## PdGeTe3 in No. 12
r²SCAN+rVV10 results
energy of formation: -0.15 eV per atom

## WPt2 in I4/mmm
r²SCAN results
states at the Fermi level per eV per atom of its element (W 5d): 0.77
states at the Fermi level per eV per atom of its element (Pt 5d): 0.44

## chalcopyrite BeSiAs2 in No. 122, P on the Si site
r²SCAN with HSE06 band edges results
emission width at 300 K (hole capture at charge 0): 0.22 eV

## Mn2BeMgTe4 in No. 8, uniaxially strained by +3% along [010]
r²SCAN results
net moment: 0.00 μB per atom

## Be2GeSiP4 in I-4, Sm on Ge's site
r²SCAN with HSE06 band edges results
remark: 4f levels left out
transition level above valence band (0/-1): 0.24 eV
transition level below conduction band (0/-1): 1.34 eV

## BaNiSi3 in Cmcm
r²SCAN results
permittivity at 633 nm (ε1): -0.42
permittivity at 633 nm (ε2): 17

## HfCrN in No. 129, double counting: following, bands: pbesol, kelvin: 600
PBEsol+DMFT at 600 K results
magnetic ions' share of the states at the poorer edge of the gap by DMFT, taken as 0 if there is no gap or a wide band sets it: 0.00 %

## film of NdNbO4 (22-1) on YOF (0001)
r²SCAN+rVV10 with HSE06 band edges results
remark: 4f levels left out
valence offset (film less substrate): 0.0122 eV
conduction offset (film less substrate): -1.46 eV